crystal	space group	method	result
pyrite-type PdS2	Pa-3	PW91	unit cell volume (Z = 4) 211.9 Å³
Cs2CdSeSO6	R3m	DFT-LDA	unit-cell volume (hexagonal axes, Z = 3) 569.5 Å³
Al2Cu	C2/c	PET-OMAD-S (machine-learned potential)	cell volume V (12 atoms) 170.4 Å³
NbNS4	P-1	r²SCAN+rVV10	volume of the conventional unit cell (Z = 2) 267.5 Å³
Al2S3	R-3c	GGA-PBEsol	cell volume (hexagonal axes) 512.4 Å³; number of formula units Z 6
Y2ZnSb4	P-4m2	r²SCAN+rVV10	conventional cell volume (7 atoms) 182.1 Å³
Sr2MnAs2	Ibam	r²SCAN	unit-cell volume (20 atoms) 546.2 Å³
AgRu2	I4/mcm	PET-MAD-S 1.6 (machine-learned potential)	unit-cell volume 191.2 Å³; number of atoms in the cell 12
Cu2ZnSiSSe3	Cm	r²SCAN+rVV10	unit cell volume (Z = 2) 320.0 Å³; volume per atom 20.00 Å³
Gd3In5O12	Ia-3d	r²SCAN	unit cell volume 2243 Å³; number of atoms in the cell 160
Ga2Se2S	I4_1md	HSE	cell volume V (Z = 4) 557.7 Å³; volume per atom 27.88 Å³
Sc(SO4)(OH)	C2/c	r²SCAN	unit cell volume (Z = 4) 377.0 Å³; volume per atom 11.78 Å³
UCo	Fd-3m	r²SCAN	unit cell volume (Z = 8) 236.8 Å³; volume per atom 14.80 Å³
AgCu2Sn2	P-6m2	SOGGA	cell volume (Z = 1) 93.49 Å³
AgBiO3	R-3	PBE+D3	unit cell volume (hexagonal axes, 30 atoms) 453.1 Å³
C24H15F6O8NS8	P-1	HSE06+D3	conventional cell volume (62 atoms) 661.6 Å³
Cd4SSeTe2	R3m	Stillinger-Weber (force field)	unit-cell volume (hexagonal axes, 24 atoms) 718.3 Å³
TiSiS	I4/mmm	r²SCAN	cell volume (Z = 4) 180.0 Å³
Cs3Np3SnSe8	R-3m	r²SCAN+rVV10	volume of the conventional unit cell (hexagonal axes, 45 atoms) 1571 Å³
δ′-Ti2N	I41/amd	GGA-PBEsol	unit-cell volume (Z = 4) 148.1 Å³; volume per atom 12.34 Å³
ZnF2	P6_222	r²SCAN	unit cell volume 203.4 Å³; number of formula units Z 3; volume per atom 22.60 Å³
AlBPSb	Pm	r²SCAN	unit cell volume (Z = 2) 154.6 Å³
Li6Al5NbO12	R3m	r²SCAN	volume of the unit cell (hexagonal axes) 596.2 Å³; number of atoms in the cell 72
LiCuB2Si2	P-3m1	PET-OMat-S (machine-learned potential)	unit-cell volume 75.34 Å³; number of atoms in the cell 6